Simulation summary

crystal & space group & method & quadrupole coupling size (Zn) [MHz] & highest NQR line (Zn) [MHz] \\
\hline
Zn$_2$RbCs$_3$F$_9$ & P$\bar{3}$m1, no. 164 & r²SCAN & 3.75 & 1.12 \\